Calculated properties

We ran r2SCAN+rVV10 on a Re (0001) coating on ZrO2 (001) (baddeleyite type) (remark: this method failed a lab check: a work of adhesion's change between two substrates) and found that its work of separation is 1.87 J/m^2, its Wad (capped at 2γ_metal) is 1.87 J/m^2 and its contact angle θ is 115 degrees.
We ran r2SCAN+rVV10 on the P4_2/mnm FeF2 (101)/P4_2/mnm MgF2 (101) interface and found that its work of separation is 1.72 J/m^2, its shortest interfacial contact distance is 1.99 Å and its interface dipole is 0.07 eV.
When P42/mnm MgH2(100) on Fm-3m SnTe(100) is calculated with r2SCAN+rVV10, the work of separation is 0.451 J/m^2, the shortest interfacial contact distance is 2.14 Å and the interface dipole is -0.0589 eV.
When the P4/mmm CoPt (001)/Pa-3 RuSe2 (100) interface is calculated with r2SCAN+rVV10 (remark: this method failed a lab check: work of separation), the work of separation is 2.46 J/m^2.
We ran r2SCAN+rVV10 on the Cmcm ZrSi2 (010)/Fm-3m LaSb (100) interface and found that its work of separation is 1.45 J/m^2, its shortest interfacial contact distance is 2.93 Å and its contact potential difference (CPD) is 0.459 eV.
When the Fm-3m Co2FeAl (110)/Pnma SrZrO3 (001) interface, fit 2 is calculated with r2SCAN+rVV10 (remark: this method failed a lab check: work of separation), the work of separation is 1.39 J/m^2.
When the Pm-3m NbRh3 (100)/Fm-3m TbTe (100) interface is calculated with r2SCAN+rVV10, the work of separation is 2.84 J/m^2, the shortest interfacial contact distance is 2.53 Å and the contact potential difference (CPD) is 1.34 eV.
We ran r2SCAN+rVV10 on the P4_2/nmc ZrO2 (001)/P4mm PbTiO3 (100) interface and found that its work of separation is 1.41 J/m^2, its shortest interfacial contact distance is 1.92 Å and its interface dipole is 0.806 eV.
We ran r2SCAN+rVV10 on the Fd-3m YPt2 (111)/Fm-3m Li3Sb (111) interface (remark: this method failed a lab check: work of separation) and found that its work of separation is 1.55 J/m^2.
We ran r2SCAN+rVV10 on Fd-3m Ti2C(111) on P-3m1 Ba5Nb4O15(0001) (remark: this method failed a lab check: work of separation) and found that its work of separation is 2.15 J/m^2.
When the P4_2/mnm RuO2 (100)/Fd-3m LaRu2 (110) interface is calculated with r2SCAN+rVV10, the work of separation is 4.04 J/m^2, the shortest interfacial contact distance is 1.98 Å and the contact potential difference (CPD) is 3.06 eV.
We ran r2SCAN+rVV10 on P-4m2 AlGaAs2(100) [zincblende (110)] on Cmcm Ca3VN3(001) and found that its work of separation is 1.41 J/m^2, its shortest interfacial contact distance is 1.86 Å and its interface dipole is 1.77 eV.